crystal	symmetry	theory	theoretical band gap [eV]
FeCoRuGe	F-43m	PBE	0.00
ordered Ba0.25Sr0.75	Fm-3m	PBEsol	0.00